formula & method & remark & barrier height Φ$_{Bn}$ [eV] & barrier height Φ$_{Bp}$ [eV] \\
\hline
Pd$_{3}$Sn/ZnO(10-10) & r2SCAN with HSE06 band edges & this method failed its lab check & 0.03 & 2.47 \\
Fm-3m TiN(100) on R-3m SnSb2Te4(0001) & r2SCAN+rVV10 with HSE06 band edges & this method failed a lab check: a barrier's change between two metals on one substrate & -0.435 & 0.653 \\
cubic Co$_{2}$MnSi(110) contact to cubic Cu$_{3}$TaSe$_{4}$(110) & r2SCAN+rVV10 with HSE06 band edges & this method failed a lab check: a barrier's change between two metals on one substrate & 1.15 & 1.24 \\
Ta on β-Ga2O3(100) & r2SCAN with HSE06 band edges & this method failed its lab check & 0.14 & 4.05 \\
bcc V(110) contact to chalcopyrite-type CuPN$_{2}$(110) & r2SCAN+rVV10 with HSE06 band edges & this method failed a lab check: a barrier's change between two metals on one substrate & 1.59 & 1.69 \\
cubic TiW(110) [bcc (110)] contact to tetragonal MgAs$_{4}$(100) & r2SCAN+rVV10 with HSE06 band edges & this method failed a lab check: a barrier's change between two metals on one substrate & 1.00 & 0.40 \\
cubic ScS(100) contact to cubic ZrO$_{2}$(111) & r2SCAN+rVV10 with HSE06 band edges & this method failed a lab check: a barrier's change between two metals on one substrate & 0.490 & 4.51 \\
Ni$_{2}$Si/In$_{2}$AsP(110) & r2SCAN with HSE06 band edges & this method failed a lab check: a barrier's change between two contacts on one III–V crystal; this method failed a lab check: a barrier's change between two nitrides or other such compounds on Si or Ge & -0.129 & 0.880 \\
monolayer InSe on a ZrSiS electrode & r2SCAN+rVV10 with HSE06 band edges & this method failed a lab check: a barrier's change between two contacts, against spectra & 0.702 & 1.71 \\
Mo2S3 on 3C-SiC(110) & r2SCAN with HSE06 band edges & this method failed its lab check & 0.21 & 2.01 \\
Fm-3m LaH2(111) on Pmc21 AlGaN2(010) [wurtzite (10-10)] & r2SCAN+rVV10 with HSE06 band edges & this method failed a lab check: a barrier's change between two metals on one substrate & 1.73 & 2.66 \\
Ta5Si3 on Si(001), with segregated W & r2SCAN with HSE06 band edges & this method failed its lab check & 0.44 & 0.68 \\